Calculated properties

Within r²SCAN, Ge$_2$C (P$\bar{1}$, no. 2) is found to have a formation energy of 0.06 eV per atom.

Within r2SCAN with spin–orbit coupling, electrons in the conduction band of cesium hexafluorotitanate (Fm$\bar{3}$m, no. 225) (remark: The electrons are so heavy that they may hop rather than move in bands, which the calculation assumes) is found to have a Seebeck coefficient at 300 K (doping 1e+18 per cm³) of -834 μV/K, a Seebeck coefficient at 300 K (doping 1e+19 per cm³) of -636 μV/K, a Seebeck coefficient at 300 K (doping 1e+20 per cm³) of -437 μV/K and a Seebeck coefficient at 300 K (doping 1e+21 per cm³) of -238 μV/K.

Within r²SCAN, tetragonal neodymium vanadate is found to have a rms displacement along one axis at 0 K (Nd) of 0.032 Å, a rms displacement along one axis at 0 K (V) of 0.037 Å and a rms displacement along one axis at 0 K (O) of 0.062 Å.

Within r²SCAN, Pd6GeBi2 (Immm) is found to have a field gradient Vzz (Ge) of 3.73 ×10²¹ V/m², a field gradient's asymmetry (Ge) of 0.98, a quadrupole coupling size (Ge) of 17.7 MHz, a highest NQR line (Ge) of 2.70 MHz, a field gradient Vzz (Bi) of -27.1 ×10²¹ V/m² and a field gradient's asymmetry (Bi) of 0.95.